DFT results

Calculations on interstitial nitrogen (Nᵢ) diffusion in Ge (charge state +1) with r2SCAN (remark: The final single points moved r2SCAN's barrier by -0.13 eV, so it depends on the k-points, or on which electronic state a run finds) yield a migration energy (Em) for three-dimensional transport of 0.58 eV.

Calculations on LaCu2BiO2Se2 (P4mm) (+1% biaxial strain in the (100) plane) with HSE06 yield a calculated direct band gap of 0.963 eV, an energy relative to the unstrained structure of 1.606 meV/atom and a mean in-plane stress σ∥ (positive = tensile) of 1.428 GPa.

With r2SCAN, we obtain for Y₇NiSe₅ (Cmcm) an average volume of yttrium atoms by Bader partitioning of 18.1 Å^3, an average volume of nickel atoms by Bader partitioning of 36.9 Å^3 and an average volume of selenium atoms by Bader partitioning of 31.3 Å^3.

With r²SCAN+rVV10, we obtain for SiO₂ (100) (P4₁2₁2) with a cubic LaMg₂ (110) overlayer a minimum distance across the interface d_min of 2.01 angstrom.

With r2SCAN, we obtain for HfTiSbP (P6₃mc) a density of electronic states at εF of 0.26 per eV per atom.

With r2SCAN, we obtain for CaYMn₂O₆ (Pmc2₁) a maximum local magnetic moment of 2.96 Bohr magnetons, a μ0M of 0.76 T, an absolute spin polarisation at the Fermi level of 100 % and an energy of the lowest non-ferromagnetic order relative to the ferromagnetic state of 22 meV per magnetic atom.

With PBEsol, we obtain for V(P)[0] in alpha-SrGeP₂O₈ (48-atom supercell, elemental reference states) a ΔEf of 11.77 eV.

With BLYP, we obtain for Rb₂AuI (R3̄m) a conduction-band effective mass of 0.40 m₀.

With r²SCAN+rVV10, we obtain for MnGeOSe (P4/nmm) an electric field gradient Vzz at Mn of -2.94 ×10²¹ V/m², a (Vxx − Vyy)/Vzz at the Mn site of 0.06, a size of the Mn NMR quadrupolar coupling CQ of 23.5 MHz, a highest-frequency Mn NQR line of 7.04 MHz, an electric field gradient Vzz at Ge of -33.3 ×10²¹ V/m² and a (Vxx − Vyy)/Vzz at the Ge site of 0.00.

With r²SCAN+SOC, we obtain for free carriers (electrons) in ordered ZnTe₀.₅Se₀.₅ (I4̄2d) a maximum power factor divided by relaxation time at 900 K with a Seebeck coefficient magnitude of at least 100 μV/K of 7.0 ×10¹⁰ W/(m K² s).

With PBEsol, we obtain for RbKNa2S2 (P4mm) a calculated bandgap energy of 2.38 eV.

With r²SCAN+U+rVV10, we obtain for WTeBr₉ (P2₁/m) an antiferromagnetic transition temperature of 13 K, a T_ord (mean field) of 23 K, a ΘCW of 9.9 K, a magnon bandwidth W of 20 meV, a maximum spin-wave velocity of 4.4 km/s and a lowest magnon velocity of 1.9 km/s.

Calculations on TmNiSi2 (Cmcm) with r2SCAN yield a shear modulus μ of 71.3 GPa, a modulus of elasticity of 182 GPa, a Poisson's ratio σ of 0.28, a crystallographic density Dx of 7.54 g/cm3, a modulus of hydrostatic compression of 136 GPa and a universal anisotropy of 0.32.

With r2SCAN, we obtain for a Ti₃SnO₈(001) slab (P2) (top layer 2 O, then TiSn, from the bulk band edges) a surface electron affinity (EA) of 4.73 eV.

With PBEsol, we obtain for a sheet of CoI2 (on the lattice of CdI2) (remark: doubtful: the gap is so narrow that the bands may be inverted) a harmonic average of the effective mass of holes over crystal directions of 2.871 m₀.

With r²SCAN+U, we obtain for Ac₂MnO₄ (P4₂/ncm) a bulk modulus of 115 GPa.